DFT results

Crystal, Symmetry, Method, Remark, Net magnetic moment [μB/formula unit]
PdLi₂₂Te₁₂, #115, DFT-r2SCAN, -, 0.00
PtGdCdGe₂, #22, DFT-r2SCAN, another spin order may be lower, 7.07
Ag₂BaSb₂, #139, r2SCAN+rVV10, -, 0.00
delafossite CuYO₂, #166, DFT-HSE06, -, 0.00
SnGaSrH, #156, DFT-r2SCAN, -, 0.00
AlNdCaO₄, #107, r2SCAN+U, 4f moments left out, 0.00
W3OsC2, P-6m2, DFT-r2SCAN, -, 0.00
BeLa₂GeO₆, #225, DFT-HSE06, -, 0.00
TiTaC, P21/m, DFT-r2SCAN, -, 0.00
NiMg₂O₄, #65, DFT-HSE06, -, 0.00
Zn4BeTe5, R3m, HSE06+D3, -, 0.00
Al₃Cr, #12, DFT-r2SCAN, -, 0.00